Simulation summary

Compound & Space group & System & Functional & Remark & Result \\
\hline
amorphous zirconium hafnium magnesium tantalum oxide (Hf/(Zr+Hf+Mg+Ta) = 0.14, Mg/(Zr+Hf+Mg+Ta) = 0.13, Ta/(Zr+Hf+Mg+Ta) = 0.08) & - & - & r2SCAN+rVV10 & a learned potential made the glass & dens. 6.081 g/cm³; Young's modulus 128.516 GPa; average coordination number of the cations 6.223; average bond length 2.106 Å; ΔE_form -3.540 eV atom⁻¹ \\
rhombohedral LiSbSe2 & R-3m & - & r2SCAN & - & V/N 23.1 Å³/atom \\
trigonal Mg3Cd3S4Te2 & P3m1 & neutral V_Cd (next to 1 S and 3 Te), 48-atom cell & DD-r2SCANH & doubtful: the moment doesn't fit the electron count, so bands are partly filled on this k-mesh & calculated largest gap near EF 0.734 eV; calculated occupied-unoccupied gap 0.000 eV; total spin moment ms of the cell 1 μB; largest single-site spin moment (m_max) 0.204 μB \\
triclinic Ba2GaHP4O14 & P-1 & conduction electrons & r2SCAN + SOC & - & Seebeck coefficient α for a doping density of 1e+18/cm³ at 600 K -498 μV/K; Seebeck coefficient α for a doping density of 1e+19/cm³ at 600 K -302 μV/K; Seebeck coefficient α for a doping density of 1e+20/cm³ at 600 K -127 μV/K \\
monoclinic ordered Mg0.5Cd0.5As2 & P21/c & - & r2SCAN & - & total magnetic moment per atom 0.00 Bohr magnetons per atom \\
Ni(001) on Ti-ended PbTiO3(100) (tetragonal perovskite structure) & - & - & r2SCAN+rVV10 with HSE06 band edges & - & Schottky barrier height for electrons 0.88 eV \\
Ni2FeO2(BO3) & Pbam & - & r2SCAN+U and HSE06 & - & frequency of the highest polar LO mode 1338 cm⁻¹ \\
ZnAl2GeSe6 & Cc & - & r2SCAN+rVV10 & - & calculated band gap 1.89 eV \\
trigonal AcAlIrO6 & P312 & - & r2SCAN & - & m* of holes parallel to the (001) plane 20 m_e; hole mass parallel to the c-axis 20 m_e \\
tetragonal RePd5Pb & P4/mmm & - & PET-OMat-S (machine-learned potential) & - & K0 127 GPa \\
perovskite KMgH3 & - & - & r2SCAN & - & high-frequency dielectric constant ε∞ 3.29; ionic part of the relative permittivity 5.17; optical index n 1.82; linear birefringence 0.000; below-bandgap Fresnel reflectance 0.084; electronic dipole polarizability 6.58 Å³ per formula unit \\
Ag2Te & P63/mmc & - & PET-OMAD-S (machine-learned potential) & - & min. optical phonon freq. at Γ (imag. as negative) 22.00 cm⁻¹ \\
monoclinic CaY2RhO6 & P21/c & - & r2SCAN & - & elastic constant C44 67.8 GPa; elastic constant C55 40.8 GPa; elastic constant C66 82.8 GPa; elastic constant C15 -6.6 GPa; elastic constant C25 -23.8 GPa \\
hexagonal VCrB4 & P6/mmm & - & r2SCAN & - & total magnetic moment per atom 0.00 Bohr magnetons per atom \\
P63/mmc Dy(0001) on F-43m GaAs(110), fit 2 & - & - & r2SCAN+rVV10 & this method failed a lab check: work of separation & work of interfacial separation 2.48 J m-2 \\
tetragonal GaRhMoO6 & P42nm & - & r2SCAN & - & mean Bader charge on gallium atoms 2.05 e; mean Bader charge on rhodium atoms 1.52 e; mean Bader charge on molybdenum atoms 2.85 e; mean Bader charge on oxygen atoms -1.07 e \\
monoclinic SnAs4S7 & P21/m & - & r2SCAN+rVV10 & - & EFG tensor eigenvalue Vzz for Sn -7.37 ×10²¹ V/m²; EFG asymmetry (Sn) 0.03 \\
amorphous ZrAlO (atomic ratio Zr:Al:O = 18.2:18.2:63.6) & - & Ti_Zr & HSE06 & this method failed its lab check; a learned potential made the glass; the carrier often lies away from the defect & standard deviation of the (+1/0) charge transition level above the VBM across sites 0.16 eV; standard deviation of the (-1/-2) charge transition level above the VBM across sites 0.20 eV \\
rhombohedral Tl2MgGeCl6 & R-3 & - & r2SCAN+rVV10 shifted to the HSE06 gap & - & ordinary refractive index at 589 nm 2.13; index of refraction for c-polarized light (589 nm) 2.10 \\
rhombohedral K2HgNpCl6 & R3 & - & r2SCAN+rVV10 & - & magnitude of the Np spin magnetic moment with spin-orbit coupling 2.72 μB; net μ_spin (SOC) 2.87 μB per formula unit \\
BaZrWO6 & P-31c & at 300 K & r2SCAN & - & phonon frequency at 50% of cumulative κ_lat (grain size 100 nm) 50 cm⁻¹; phonon frequency at 90% of cumulative κ_lat (grain size 100 nm) 214 cm⁻¹ \\
tetragonal SrPt2Ga2 & I4/mmm & - & r2SCAN & - & maximum ρλ over the transport axes 22.6 ×10⁻¹⁶ Ω m² \\
monoclinic RbBe2F5 & C2 & - & r2SCAN & - & constant-volume specific heat capacity at 298 K 0.735 kJ/(kg K) \\
orthorhombic Ho(SeO3)Cl & Pnma & at 600 K & r2SCAN & - & lattice thermal conductivity κL 1.2 W/mK; phonon thermal conductivity of the isotopically pure crystal 1.2 W/mK; lattice thermal conductivity at a crystallite size of 100 nm 1.1 W/mK; lattice thermal diffusivity αL 0.58 mm²/s; constant-volume volumetric heat capacity ρc_v 2.12 MJ/(m³ K); heat-capacity-weighted anharmonic phonon linewidth as a percentage of frequency 7.2 \\
orthorhombic Ba5(BO3)3Cl & C2221 & - & PBE0 & - & calculated band gap 6.10 eV \\
cubic Zr4Zn2N & Fd-3m & - & r2SCAN & - & DOS at the Fermi level 0.73 per eV per atom \\
K3BiCl6 & P21/c & - & r2SCAN+rVV10 & - & E_above_hull 21 meV per atom; energy of cohesion 3.22 eV atom⁻¹; crystallographic density Dx 2.92 g/cm³; ΔHf (incl. SOC) -1.860 eV atom⁻¹ \\
tetragonal SnAu2InSb2 & P-4m2 & - & PBEsol & - & min. optical phonon freq. at Γ (imag. as negative) 44.40 cm⁻¹ \\
tetragonal Zn2SnTe4 & P-42m & - & r2SCAN + SOC & The undoped crystal's own electrons and holes change the coefficient by 10 μV/K or more up to 10¹⁹ per cm³ at 300 K, up to 10²⁰ at 600 K and up to 10²⁰ at 900 K, and the second set's often at heavier doping and lower temperature too. Those values, of which some even have their sign reversed, hang on the gap, and on giving electrons and holes the same relaxation time. r2SCAN usually makes a gap too narrow. HSE06 gives these bands a gap of 0.19 eV & undoped conductivity σ along lattice vector a divided by scattering time τ at room temperature 0.56 ×10¹⁸ per Ω m s; undoped conductivity σ along lattice vector a divided by scattering time τ at 600 K 2.4 ×10¹⁸ per Ω m s; undoped conductivity σ along lattice vector a divided by scattering time τ at 900 K 5.1 ×10¹⁸ per Ω m s; conductivity-to-relaxation-time ratio (undoped, c direction, 300 K) 0.65 ×10¹⁸ per Ω m s; conductivity-to-relaxation-time ratio (undoped, c direction, 600 K) 2.3 ×10¹⁸ per Ω m s; conductivity-to-relaxation-time ratio (undoped, c direction, 900 K) 4.6 ×10¹⁸ per Ω m s \\
monoclinic Mg2NiZn2 & C2/c & - & r2SCAN & - & NN Ni–Zn separation 2.42 Å; NN Mg–Zn separation 2.72 Å \\
Al2SiSe & I-42d & electrons & r2SCAN + SOC & - & maximum power factor divided by relaxation time at room temperature 6.7 ×10¹⁰ W/(m K² s); maximum power factor divided by relaxation time at 600 K 21 ×10¹⁰ W/(m K² s); maximum power factor divided by relaxation time at 900 K 39 ×10¹⁰ W/(m K² s) \\
rhombohedral AgCrSe2 & R3m & - & r2SCAN and PBEsol+U & - & frequency of the highest polar LO mode 288 cm⁻¹ \\